r2SCAN meta-GGA gives the yttrium magnesium platinum germanide Y2MgPt4Ge3 (P-4m2) a DOS at EF of 0.63 per eV per atom.
PET-OMAD-S (machine-learned potential) predicts that TiWInC (P-6m2) has a formation energy from the elements of -0.39 eV atom⁻¹.
r2SCAN + SOC predicts that V3As2 (P4/m) has a spin magnetization μ₀M of 0.15 T.
r2SCAN+rVV10 predicts that Cmcm V2B3(010) on I-42m Cu2CdSnTe4(001) (remark: this method failed a lab check: work of separation) has a work of separation of 2.39 J/m2.
r2SCAN+rVV10 with HSE06 band edges gives a CoGa3(111) (P4_2/mnm) contact on ZnTe(111)B (F-43m), fit 3 (remark: this method failed a lab check: a barrier's change between two metals on one substrate) an n-type SBH of 1.19 eV and a p-type SBH of 0.842 eV.
r2SCAN meta-GGA gives the Mn-Au-Ga compound Mn2AuGa (P4/mmm) a plasma frequency ωp of 3.71 eV, an rms electron group velocity at EF of 4.73 ×10⁵ m/s, a ρ·λ of 18.2 ×10⁻¹⁶ Ω m², a ħω_p,min of 3.57 eV, an ωp,max of 3.97 eV and a resistivity–mean free path product along the best axis of 14.9 ×10⁻¹⁶ Ω m².
HSE06 + SOC gives mobile electrons in BCa2ClO3 (P2_1/c) a S at carrier concentration 1e+18 cm⁻³ and T = 600 K of -490 μV/K, a S at carrier concentration 1e+19 cm⁻³ and T = 600 K of -295 μV/K and a S at carrier concentration 1e+20 cm⁻³ and T = 600 K of -127 μV/K.
SevenNet-0+D3(BJ) (machine-learned potential) gives the lithium mercury thallium oxide LiHg2TlO4 (I-42m) a formation energy from the elements of -0.76 eV atom⁻¹.
r2SCAN+rVV10 predicts that Pb2ZrTiO6(110) (I4mm) [perovskite (100)] grown on Ca3WO6(001) (P2_1/c) has a work of separation of 2.91 J/m2, a shortest film–substrate distance of 1.83 Å and a dipole-induced potential shift at the interface of 0.94 eV.
r2SCAN meta-GGA predicts that the cobalt zinc germanide CoZnGe (P4_2/mmc) has a net spin moment of 0.07 μB per atom.
AMSET without the carriers' screening of phonons (r2SCAN's bands fitted to HSE06's, with spin-orbit coupling) gives Ag2CdGeTe4 (I-4) (temperature: 300, bands: hse06, carriers: electrons, doping: 19) a Seebeck coefficient calculated with AMSET at 300 K and an electron concentration of 10¹⁹ cm⁻³ of -127 μV/K, an n-type PF_max at 300 K calculated with AMSET of 9.7 μW/(cm K²), an n-type PF_max at 300 K (AMSET, best axis) of 11.1 μW/(cm K²), an n-type power factor anisotropy at 300 K (AMSET, best-axis peak over worst-axis value at the same doping) of 1.6 and a zT_max (n-type, 300 K, assumed κ_lat) of 0.20.
r2SCAN+U gives a disordered solid solution of LaVxSc1−xO3 (x = 0.5) (Pnma) an atomic volume of 12.8 Å³/atom.
r2SCAN+rVV10 predicts that NiC8O2N6H12S2 (P2_1/c) has a compression modulus of 13 GPa.
r2SCAN meta-GGA predicts that the La-Ir-Pt compound La8Ir2Pt3 (C2/m) has a formation energy from the elements of -0.89 eV atom⁻¹.
MS1 gives magnesium selenide (Cm) a direction-averaged hole mass mh (harmonic mean) of 0.646 m₀.
r2SCAN meta-GGA gives ordered Mg0.5Zn2.5Ga (Immm) a mean atoms-in-molecules (AIM) basin volume for Mg of 8.1 Å³, a mean atoms-in-molecules (AIM) basin volume for Zn of 16.6 Å³ and a mean atoms-in-molecules (AIM) basin volume for Ga of 21.3 Å³.
RPBE gives the (230) surface of La3RuPt2In3 (Pnma) a RPBE-calculated carbon adsorption energy ΔE_C* of 2.47 eV.
PBEsol0 predicts that AlAs2B (R3m) (+2% biaxial strain in the (0001) plane, other dimensions held) has a theoretical Eg^dir of 1.722 eV.
r2SCAN meta-GGA predicts that zircon dysprosium vanadate has a phonon contribution to the Helmholtz free energy (T = 50 K) of 72 meV/atom, a phonon contribution to the Helmholtz free energy (T = 100 K) of 70 meV/atom, a phonon contribution to the Helmholtz free energy (T = 200 K) of 60 meV/atom, a phonon contribution to the Helmholtz free energy (T = 298 K) of 43 meV/atom, a phonon contribution to the Helmholtz free energy (T = 600 K) of -44 meV/atom and a phonon contribution to the Helmholtz free energy (T = 1000 K) of -215 meV/atom.
r2SCAN meta-GGA gives Sc4GaS5 (R-3m) a mass density of 3.59 g/cm³, a signed distance to the hull of all other phases (positive above) of 164 meV/atom, an atomization energy per atom of 5.20 eV atom⁻¹ and a N(EF) of 0.41 per eV per atom.
r2SCAN meta-GGA predicts that ZnPt2In (Pmm2) (-0.5% biaxial strain in the (010) plane) has a lowest zone-center optical phonon frequency (negative if imaginary) of 38.35 cm-1.
HSE06 hybrid DFT gives the cesium protactinium uranium arsenide Cs3Pa2UAs6 (C2/m) a theoretical minimum direct energy gap of 1.35 eV.
v2-sregTM gives the Ta-Co-Cu compound TaCo4Cu (F-43m) a net spin moment of 0.61 μB per atom.
r2SCAN+rVV10 with HSE06 band edges gives Fe incorporated on the Zn sublattice in cesium terbium zinc selenide CsTbZnSe3 (Cmcm) (in the growth that favours it most) a defect formation energy at mid-gap of 0.23 eV.